Calculated properties

r2SCAN+rVV10 predicts that hexagonal YHBr2 in P63/mmc has a calculated band gap of 4.0 eV.